{"formula": "Pt2SbTe", "sg": "R3m", "xc": "r²SCAN+rVV10", "Pt 5d contribution to N(E_F) in states per eV per Pt atom": 0.22, "Sb 5s contribution to N(E_F) in states per eV per Sb atom": 0.036, "Sb 5p contribution to N(E_F) in states per eV per Sb atom": 0.50, "Te 5s contribution to N(E_F) in states per eV per Te atom": 0.025, "Te 5p contribution to N(E_F) in states per eV per Te atom": 0.45}
{"formula": "Pd(SeO3)2", "sg": "P2_1/c", "xc": "r²SCAN", "palladium phonon band centre [cm^-1]": 268, "selenium phonon band centre [cm^-1]": 240, "oxygen phonon band centre [cm^-1]": 461}
{"formula": "4H-silicon carbide", "case": "native C interstitial adjacent to P replacing C", "xc": "HSE", "remark": "P_C–C_i(0) is lower with its parts further apart", "binding energy of the complex for neutral pair from neutral constituents (> 0 is attractive) [eV]": 1.15}
{"formula": "cubic BaS (100)/orthorhombic Ag2GeO3 (001) heterostructure", "xc": "r²SCAN+rVV10 with HSE06 band edges", "valence band offset ΔE_v (positive if lower in Ag2GeO3) [eV]": -0.09, "conduction band offset ΔE_c (positive if lower in Ag2GeO3) [eV]": 1.74}
{"formula": "CaPtSi", "sg": "P2_1/c", "xc": "r²SCAN", "rigidity modulus [GPa]": 35.7, "elastic modulus [GPa]": 90.6, "Poisson ratio": 0.27, "volumetric mass density [g/cm3]": 7.33, "bulk modulus [GPa]": 61.6, "universal elastic anisotropy (A_U)": 0.85}
{"formula": "BaAl2SnO6", "sg": "P4/mmm", "case": "under 12 GPa pressure", "xc": "r²SCAN", "cell volume per atom [A^3/atom]": 10.1}
{"formula": "YScC", "sg": "P2/m", "xc": "r²SCAN", "volumetric mass density [g/cm3]": 3.946, "mean nearest-neighbour (NN) spacing [Å]": 2.347, "mean nearest-neighbour (NN) distance of yttrium for a coordination number of 3 [Å]": 2.465, "mean nearest-neighbour (NN) distance of scandium for a coordination number of 3 [Å]": 2.307}
{"formula": "cobalt chromate (CoCrO4)", "sg": "Pnma", "xc": "r²SCAN+U", "density of states effective mass for electrons [mₑ]": 5.2, "CB effective density of states at 300 K [cm^-3]": 3e+20, "energy of the next same-spin conduction band above the lowest conduction band [eV]": 0.03, "effective mass of holes [mₑ]": 3.3, "valence band DOS mass [mₑ]": 4.7, "VB effective density of states at 300 K [cm^-3]": 2.5e+20}
{"formula": "CuPdSe", "sg": "C2/m", "xc": "r²SCAN", "average Bader charge of Cu [e]": 0.34, "average Bader charge of Pd [e]": 0.00, "average Bader charge of Se [e]": -0.34}
{"formula": "InGa4P4Sb", "sg": "Imm2", "case": "-2% biaxial strain in the (001) plane", "xc": "HSE", "computed electronic band gap [eV]": 0.75}
{"formula": "Na4CuO3", "sg": "Cc", "xc": "r²SCAN+U", "Cu atomic magnetic moment μ(Cu) [μ_B]": 0.59}
{"formula": "ordered Sr2Ag3Hg0.5Cd0.5As3O12", "sg": "P1", "xc": "r²SCANh", "cell volume per atom [A^3/atom]": 14.6}
{"formula": "α-Al2O3", "sg": "R-3c", "case": "F on O's site next to La on Al's site", "xc": "PBE0", "(2+/+) level relative to the valence band maximum [eV]": 0.87, "(+/-) level relative to the valence band maximum [eV]": 7.34}
{"formula": "Na2ThF6", "sg": "P321", "case": "electron transport", "xc": "HSE06+SOC", "Seebeck coefficient α for a doping density of 1e+18/cm³ at 900 K [μV/K]": -756, "Seebeck coefficient α for a doping density of 1e+19/cm³ at 900 K [μV/K]": -557, "Seebeck coefficient α for a doping density of 1e+20/cm³ at 900 K [μV/K]": -360, "Seebeck coefficient α for a doping density of 1e+21/cm³ at 900 K [μV/K]": -172}
{"formula": "Zr3N4", "sg": "Pnma", "case": "O on N's site, site 4c at 0.01 0.25 0.77", "xc": "r²SCAN with HSE06 band edges", "remark": "further charges may be stable", "(+/0) level's depth below the conduction band minimum [eV]": 0.01}
{"formula": "ordered Mg0.25Zn0.75O", "sg": "Cmmm", "case": "-1.6% [100] uniaxial strain", "xc": "GGA-PBEsol", "lowest optical phonon frequency at Γ (imaginary shown as negative) [cm^-1]": 137.5, "average κ_L at 300 K [W/m·K]": 9.312, "average lattice thermal conductivity of the isotopically pure crystal at 300 K [W/m·K]": 9.415}
{"formula": "Sb5Se5S2", "sg": "C2/m", "case": "(001) surface", "xc": "r²SCAN+D4", "surface formation energy [J/m^2]": 0.21}
{"formula": "PbCuF5", "sg": "P-1", "xc": "r²SCAN+U", "net magnetic moment μ [Bohr magnetons per atom]": 0.00}
{"formula": "LaRhGe2", "sg": "Cmcm", "xc": "r²SCAN", "net magnetic moment μ [Bohr magnetons per atom]": 0.00}
{"formula": "η-carbide Nb3Cr3C", "case": "electron transport", "xc": "r²SCAN+SOC", "remark": "The undoped crystal's own electrons and holes change the coefficient by 10 μV/K or more up to 10²¹ per cm³ at 300 K, up to 10²¹ at 600 K and up to 10²¹ at 900 K, and the second set's often at heavier doping and lower temperature too. Those values hang on the overlap, and on giving electrons and holes the same relaxation time. r2SCAN can close a real gap. HSE06 gives these bands no gap", "Seebeck coefficient α for a doping density of 1e+18/cm³ at 900 K [μV/K]": -17, "Seebeck coefficient α for a doping density of 1e+19/cm³ at 900 K [μV/K]": -17, "Seebeck coefficient α for a doping density of 1e+20/cm³ at 900 K [μV/K]": -18, "Seebeck coefficient α for a doping density of 1e+21/cm³ at 900 K [μV/K]": -29}
{"formula": "ScTlPo2", "sg": "R-3m", "xc": "r²SCAN+rVV10", "interband transition threshold [eV]": 1.31, "absorptance averaged over the solar spectrum in the opaque limit [%]": 59, "daylight transmittance of a 10 nm film [%]": 29, "bandwidth of hyperbolic dispersion [eV]": 0.00, "mean interband ε″ (800–2500 nm)": 0.92}
{"formula": "Ca3LaNi2", "sg": "C2/m", "xc": "r²SCAN", "ΔE_f [eV atom⁻¹]": -0.11}
{"formula": "Nb3Ga/6H-SiC (000-1)", "xc": "r²SCAN with HSE06 band edges", "remark": "this method failed its lab check", "n-type Schottky barrier height [eV]": 1.30, "p-type Schottky barrier height [eV]": 1.61}
{"formula": "silicon (Si)", "case": "single vacancy adjacent to a substitutional Sn dopant", "xc": "HSE", "remark": "shallow levels aren't counted", "highest stable charge state q_max [e]": 1, "lowest stable net charge [e]": -2}
{"formula": "Fe3Ir8", "sg": "C2/m", "case": "(100) surface, 4.1 Å film", "xc": "GGA-PBEsol", "mean nearest-neighbour (NN) spacing [Å]": 2.477, "distance between the top and bottom atomic planes of the slab [Å]": 3.310, "shortest interatomic distance d_min [Å]": 2.434}
{"formula": "Hf3ZrTi2Au3Cu3", "sg": "Cmm2", "xc": "GGA-PBEsol", "density of states N(E) averaged over approximately E_F ± 0.4 eV [states/eV per atom]": 0.548}
{"formula": "Na2TiSiS5", "sg": "Cmc2_1", "xc": "r²SCAN", "density of states effective mass for electrons [mₑ]": 4.4, "CB effective density of states at 300 K [cm^-3]": 2.4e+20, "energy separation to the next conduction band [eV]": 0.00, "effective mass of holes [mₑ]": 1.1, "valence band DOS mass [mₑ]": 3.2, "VB effective density of states at 300 K [cm^-3]": 1.4e+20}
{"formula": "Bi2ScAlO6", "sg": "P21/c", "case": "electrons", "xc": "HSE06+SOC", "Seebeck coefficient α for a doping density of 1e+18/cm³ at 600 K [μV/K]": -703, "Seebeck coefficient α for a doping density of 1e+19/cm³ at 600 K [μV/K]": -506, "Seebeck coefficient α for a doping density of 1e+20/cm³ at 600 K [μV/K]": -317, "Seebeck coefficient α for a doping density of 1e+21/cm³ at 600 K [μV/K]": -158}
{"formula": "MgRuPtGa", "sg": "Pmmm", "xc": "r²SCAN", "resistivity–mean free path product along the worst axis [×10⁻¹⁶ Ω m²]": 20.8}
{"formula": "ScFe4Sn6", "sg": "I-42m", "xc": "r²SCAN", "cell volume per atom [A^3/atom]": 20.0}
{"formula": "Bi25FeO39", "sg": "P1", "xc": "r²SCAN+U", "bulk modulus B_0 [GPa]": 49}
{"formula": "La2Ir2Cd", "sg": "C2/c", "xc": "r²SCAN", "cell volume per atom [A^3/atom]": 23.7}